Task: estimate the PBEsol result for InGaSe2 [#2] (remark: doubtful: the gap is so narrow that the bands may be crossed or inverted).
Answer: calculated band gap 0.11 eV

Q: What does r2SCAN give for LaAuO2 [#71] (remark: without LO-TO splitting)?
A: The top optical phonon is 630 cm⁻¹.

Task: estimate the HSE06 result for AlLa [#221].
Answer: volume 27.5 Å³ per atom

Task: estimate the r2SCAN+U shifted to the HSE06 gap result for MnSnO4 [#109].
Answer: calculated onset above band gap 0.63 eV, onset of direct absorption at 10 per μm 3.23 eV, direct absorption at 589 nm 0.00 per μm and efficiency of an ideal solar cell 0.5 μm thick by direct absorption 4.2 %

Q: What does r2SCAN+rVV10 give for ScAlSe3 [#62] (T = 600 K)?
A: The lattice thermal conductivity (a) is 2.0 W/(m K), the lattice thermal conductivity (b) is 6.7 W/(m K) and the lattice thermal conductivity (c) is 2.0 W/(m K).

Q: What does r2SCAN+U give for CsMnGa2(PO4)3·2H2O [#15]?
A: The rms displacement at 298 K (Cs, a) is 0.142 Å, the rms displacement at 298 K (Cs, b) is 0.105 Å, the rms displacement at 298 K (Cs, c) is 0.150 Å, the rms displacement at 298 K (Mn, a) is 0.085 Å, the rms displacement at 298 K (Mn, b) is 0.087 Å and the rms displacement at 298 K (Mn, c) is 0.101 Å.

Q: What does PBEsol give for NiMn2TiO6 [#146]?
A: The shear modulus (Hill average) is 66.93 GPa, the Young's modulus (Hill average) is 180.6 GPa, the elastic constant C11 is 309.9 GPa, the elastic constant C12 is 161.7 GPa, the elastic constant C13 is 142.9 GPa and the elastic constant C33 is 284.0 GPa.

Q: What does PBEsol give for SrZrF6 [#225]?
A: The calculated band gap is 7.12 eV.

Task: estimate the HSE06 result for MoSi2(110)/Si(001) interface with As substituted for Si (1.12 × 10¹⁴ atoms per square centimeter) (remark: the reference site may not be converged; an idealized interface; the same calculation in r2SCAN failed its lab check).
Answer: segregation energy (from the interior of Si) -1.01 eV, segregation energy (from the interior of MoSi2) -1.48 eV and partition energy (inside MoSi2 less inside Si) 0.47 eV

Task: estimate the r2SCAN+U+rVV10 result for TlCu2OsCl8 [#2].
Answer: band centre from the Fermi level (filled shells, Os 5d) -3.87 eV, electrons per atom (filled shells, Cl 3p) 5.4 and band centre from the Fermi level (filled shells, Cl 3p) -3.57 eV

Q: What does r2SCAN give for Cs2K2NaLi3Te4 [#42]?
A: The hole mass (harmonic mean over directions) is 0.890 m_e, the highest zone-centre vibration of the computed cell is 304.9 cm⁻¹ and the energy of mixing from CsKNa2Te2 and CsKLi2Te2 in the P4mm structure is 9.209 meV/atom.

Task: estimate the HSE06+SOC result for orthorhombic Ca2Ge.
Answer: undoped carriers of each sign (600 K) 2.5e+16 per cm³ and undoped carriers of each sign (900 K) 6.5e+17 per cm³

Q: What does r2SCAN give for Y2RuZn16 [#160]?
A: The width of hyperbolic range is 0.00 eV and the mean interband ε2 from 800 to 2500 nm is 58.

Q: What does r2SCAN with HSE06 band edges give for a P_{i} center in chalcopyrite-type ZnGeP2?
A: The zero phonon line (hole capture at charge -1) is 1.00 eV, the relaxation energy (hole capture at charge -1) is 0.21 eV, the mean phonon energy (hole capture at charge -1) is 23 meV, the lower bound on the Huang Rhys factor (hole capture at charge -1) is 9.0, the classical barrier to nonradiative capture (hole capture at charge -1) is 0.76 eV and the emission peak if radiative (hole capture at charge -1) is 0.79 eV.

Task: estimate the r2SCAN result for ScPt5Al2 [#139] (cell parameters taken from YPt5Al2).
Answer: lowest optical phonon at the zone centre (negative if imaginary) 65.66 cm⁻¹

Task: estimate the HSE06 result for the F_{O}–Ti_{Hf} center in hafnon (HfSiO4) (remark: some electrons of F_O–Ti_Hf(-4) may be the host's own; the host may rearrange around F_O(-1)).
Answer: binding energy (positive if they attract) (Fermi level at the conduction band's bottom) -0.83 eV